Computed values

Task: estimate the LDA result for kyawthuite (BiSbO4).
Answer: cell volume 302.9 Å³ and number of formula units Z 4